DFT results

Formula & Case & Functional & Offset of the empty surface band minimum below the bulk CBM [eV] & Isotropic part of the surface stress tensor (positive for tension) [N/m] \\
\hline
spinel zinc manganese oxide (110) surface & terminated by half a layer of Zn, with 2 O beneath & r²SCAN+U & 0.83 & 2.7 \\